{"compound": "BiCuP2Se6", "space_group": "R-3", "method": "r2SCAN+rVV10", "ratio of bulk modulus to shear modulus": 1.90, "longitudinal sound velocity vL [km/s]": 2.97, "sound velocity vT (shear mode) [km/s]": 1.65, "average sound velocity [km/s]": 1.84, "θ_Debye [K]": 187, "minimum lattice thermal conductivity [W/m-K]": 0.41}